Simulation summary

Q: What does r²SCAN give for Ti₅Sn₂N₃(011̄2) [#166] (slab: large)?
A: The adsorption energy of CO by r2SCAN is -1.407 eV.